With r2SCAN meta-GGA, we obtain for Cu2NiCr3Se8 (space group R-3m, no. 166) a Bader partial charge averaged over Cu sites of 0.49 e, a Bader partial charge averaged over Ni sites of 0.57 e, a Bader partial charge averaged over Cr sites of 1.24 e and a Bader partial charge averaged over Se sites of -0.66 e.
With r2SCAN with HSE06 band edges, we obtain for CoZn13 on Si (001) (remark: this method failed its lab check) a Schottky barrier Φ_n of 0.58 eV and a Schottky barrier Φ_p of 0.54 eV.
Calculations on Y3PS2(11-20) (space group P-3m1, no. 164) (slab thickness = 5.8 Å) with r2SCAN meta-GGA yield a workfunction of 2.74 eV.
Calculations on C14H12Br2O6Zn (space group C2/c, no. 15) with r2SCAN+rVV10 yield a hole eff. mass (b direction) of 2.1 mₑ.
Calculations on BaYSn2 (space group P4/mmm, no. 123) with r2SCAN meta-GGA yield a Sn 5p orbital occupancy per atom of 3.2 and an E_F-referenced center of mass of the occupied Sn 5p partial DOS of -2.07 eV.
With r2SCAN meta-GGA, we obtain for V2FePd6 (space group Fmmm, no. 69) (remark: metallic, and in good metals electrons carry most of the heat) a B/G ratio of 2.39, a longitudinal sound velocity v_L of 5.13 km/s, a shear sound velocity of 2.66 km/s, a mean sound speed of 2.98 km/s, a Debye temperature of 364 K and a theoretical minimum κ_L of 0.98 W m-1 K-1.
Calculations on RhV2Se4 (space group C2/m, no. 12) with r2SCAN meta-GGA yield a Rh 4d orbital occupancy per atom of 8.0, an E_F-referenced center of mass of the occupied Rh 4d partial DOS of -2.89 eV, a V 3d orbital occupancy per atom of 3.8, an E_F-referenced center of mass of the occupied V 3d partial DOS of -1.87 eV, a Se 4p orbital occupancy per atom of 4.5 and an E_F-referenced center of mass of the occupied Se 4p partial DOS of -3.89 eV.
With r2SCAN+rVV10, we obtain for Tl2ZrI6 (space group R-3) a computed band gap of 1.99 eV.